Simulation summary

Crystal & Space group & System & Functional & Remark & Density of states within about 0.4 eV of the Fermi level [states/eV per atom] \\
\hline
Cs$_3$WO$_8$ & I$\bar{4}$2m & - & BLYP & - & 0.400 \\
Hf$_2$CN & R3m & neutral N$_{C}$, 28-atom cell & HSE06 & - & 0.255 \\
A15 Nb$_3$Pt & - & Ni$_{Pt}$, 25% Ni & PBEsol & doubtful: the average over energy may be far from the value at the Fermi level itself, and can even change the other way & 1.070 \\
Zr4MnFeZn2 & P4/mmm & 1 + 1 superlattice & r2SCAN & - & 0.579 \\